Calculated properties

Calculations on Ba2CoSeO6 [Fm-3m] with PBEsol+SOC (remark: another spin order may be lower) yield a total spin moment of 3.04 μB/formula unit.
Calculations on PdF4 [Fdd2] with r2SCAN yield a total spin moment of 0.00 μB/formula unit.
With r2SCAN, we obtain for Rb2ZrTe3 [P21/c] a total spin moment of 0.00 μB/formula unit.
Calculations on CeNi2Ge2 [I4/mmm] with PBEsol yield a total spin moment of 0.00 μB/formula unit.
With r²SCAN+rVV10, we obtain for Sn<sub>2</sub>KRbO<sub>3</sub> [R-3m] a total spin moment of 0.00 μB/formula unit.
Calculations on LiIrF5 [C2/c] with r2SCAN yield a total spin moment of 0.00 μB/formula unit.
With r²SCAN+rVV10, we obtain for InTm<sub>2</sub>Te [Cmcm] (remark: 4f moments left out) a total spin moment of 0.00 μB/formula unit.
Calculations on NiIr<sub>2</sub>Fe [P4/mmm] with LDA (remark: not the ground state) yield a total spin moment of 3.31 μB/formula unit.
Calculations on Sn<sub>3</sub>TlLi<sub>6</sub> [P2<sub>1</sub>/m] with r2SCAN yield a total spin moment of 0.00 μB/formula unit.
Calculations on TaOF3 [Immm] with r2SCAN yield a total spin moment of 0.00 μB/formula unit.
Calculations on Sn<sub>3</sub>Tl<sub>2</sub>Sr [Cmmm] with r2SCAN yield a total spin moment of 0.00 μB/formula unit.
Calculations on Be<sub>2</sub>Mg<sub>5</sub>B<sub>12</sub> [P6/mmm] with PBE yield a total spin moment of 0.00 μB/formula unit.